{"formula": "TeSe2", "sg": "C2", "xc": "r²SCAN+rVV10", "total magnetic moment per formula unit [μB]": 0.00}
{"formula": "huntite-type DyAl3B4O12", "xc": "r2SCAN", "remark": "4f moments left out", "total magnetic moment per formula unit [μB]": 0.00}
{"formula": "CsCl-type RuSc", "xc": "r2SCAN", "total magnetic moment per formula unit [μB]": 0.00}
{"formula": "Cu5Ba6O15", "sg": "R32", "xc": "r2SCAN", "remark": "another spin order may be lower", "total magnetic moment per formula unit [μB]": 7.00}
{"formula": "UO2Br2", "sg": "Cmmm", "xc": "r²SCAN+rVV10", "total magnetic moment per formula unit [μB]": 0.00}
{"formula": "AlB2-type CrB2", "xc": "HSE06", "remark": "other calculations of this phase find no net moment", "total magnetic moment per formula unit [μB]": 2.14}
{"formula": "Mg8Ca", "sg": "I4/mmm", "xc": "r2SCAN", "total magnetic moment per formula unit [μB]": 0.00}
{"formula": "Os3Hf", "sg": "Pm-3m", "xc": "PBE", "total magnetic moment per formula unit [μB]": 0.00}
{"formula": "WB2Se3S", "sg": "P3m1", "xc": "r²SCAN+rVV10", "total magnetic moment per formula unit [μB]": 0.00}
{"formula": "CrRbTe2O8", "sg": "P-3", "xc": "LDA+U", "remark": "another spin order may be lower", "total magnetic moment per formula unit [μB]": 3.0}
{"formula": "NiHfP", "sg": "Pnma", "xc": "PBE", "total magnetic moment per formula unit [μB]": 0.00}
{"formula": "Cu2AgCo", "sg": "R3m", "xc": "PBEsol", "remark": "another spin order may be lower", "total magnetic moment per formula unit [μB]": 1.66}
{"formula": "Ir2Pb2O5", "sg": "P4/mmm", "xc": "LAK", "remark": "another spin order may be lower", "total magnetic moment per formula unit [μB]": 2.05}
{"formula": "BeZn2Se3", "sg": "Imm2", "xc": "HSE06", "total magnetic moment per formula unit [μB]": 0.00}
{"formula": "Bi3Ag", "sg": "Pm", "xc": "r²SCAN+rVV10", "total magnetic moment per formula unit [μB]": 0.00}
{"formula": "BaMn2Al9", "sg": "C2/c", "xc": "PBE", "remark": "another spin order may be lower", "total magnetic moment per formula unit [μB]": 4.07}
{"formula": "Fe2As", "sg": "P4/nmm", "xc": "WC", "remark": "other calculations of this phase find no net moment", "total magnetic moment per formula unit [μB]": 3.11}
{"formula": "Sc3Si5", "sg": "Fdd2", "xc": "r2SCAN", "total magnetic moment per formula unit [μB]": 0.00}
{"formula": "Y3O5", "sg": "P6_3/mcm", "xc": "r2SCAN", "total magnetic moment per formula unit [μB]": 0.00}
{"formula": "AlFe2Mn", "sg": "R-3m", "xc": "LDA", "remark": "doubtful", "total magnetic moment per formula unit [μB]": 0.00}
{"formula": "Fe2CdO4", "sg": "Imma", "xc": "HSE06", "total magnetic moment per formula unit [μB]": 0.00}
{"formula": "Ca3AsN", "sg": "Im-3", "xc": "r2SCAN", "total magnetic moment per formula unit [μB]": 0.00}
{"formula": "RhSc3Si3", "sg": "C2/m", "xc": "r2SCAN", "total magnetic moment per formula unit [μB]": 0.00}
{"formula": "Cr2NiPtN", "sg": "P4/mmm", "xc": "PBEsol", "remark": "another spin order may be lower", "total magnetic moment per formula unit [μB]": 3.10}
{"formula": "GaSr3Ge3", "sg": "C2/m", "xc": "r2SCAN", "total magnetic moment per formula unit [μB]": 0.00}
{"formula": "Cd8Hg3AgSe12", "sg": "P1", "xc": "r²SCAN+rVV10", "total magnetic moment per formula unit [μB]": 0.00}
{"formula": "PdBa2Te4", "sg": "Immm", "xc": "r²SCAN+rVV10", "total magnetic moment per formula unit [μB]": 0.00}
{"formula": "Al2CaSi2", "sg": "P-3m1", "xc": "r²SCAN+rVV10", "total magnetic moment per formula unit [μB]": 0.00}
{"formula": "AlOsNF6", "sg": "C2/m", "xc": "r²SCAN+rVV10", "total magnetic moment per formula unit [μB]": 0.00}
{"formula": "SnFe7Nb4", "sg": "P-3m1", "xc": "PBEsol", "remark": "the magnetic order is undecided", "total magnetic moment per formula unit [μB]": 5.47}
{"formula": "BiOF", "sg": "P4_2/m", "xc": "HSE06", "total magnetic moment per formula unit [μB]": 0.00}
{"formula": "GaAu3ZnSe4", "sg": "P2_1", "xc": "r²SCAN+rVV10", "total magnetic moment per formula unit [μB]": 0.00}